- ScMo2AlC2 [P63/mmc]: DFT-r2SCAN free-carrier plasma frequency 2.8 eV, root-mean-square Fermi velocity 0.27 ×10⁶ m/s, Allen–Dynes logarithmically averaged phonon energy 23 meV, Allen–Dynes root-mean-square phonon frequency ω$_2$ 39 meV, electron-phonon coupling constant λ times mean square phonon energy 920 meV², median phonon energy weighted by α²F(ω)/ω 21 meV